Simulation summary

Ni5SiTe2 (space group I4/mmm) by r²SCAN+rVV10 -> width of the energy range where the principal components of Re ε differ in sign 0.00 eV, mean interband ε″ (800–2500 nm) 32
InPt2Mg (space group P4/mmm) by PET-OMat-S (machine-learned potential) -> minimum optical phonon frequency ω_min at the Γ point (imaginary modes negative) 79.00 cm-1